Calculated properties

MnScN2 (space group I41/amd) / r2SCAN / magnetic moment: 0.00 μB per formula unit